Compound & Symmetry & Functional & Result \\
\hline
tetragonal LaRhAsF & P4/nmm & r2SCAN & ω_p 1.89 eV; rms electron group velocity at E_F 3.17 ×10⁵ m/s; resistivity–mean free path product (ρλ) 46.1 ×10⁻¹⁶ Ω m²; minimum unscreened plasma frequency 1.00 eV; maximum plasma frequency 2.21 eV; electrical resistivity times electron mean free path (ρ·λ) for transport along the best axis 34.1 ×10⁻¹⁶ Ω m² \\
hexagonal Zr3NiIr2Al3 & P-62m & r2SCAN & E_form -0.9 eV per atom \\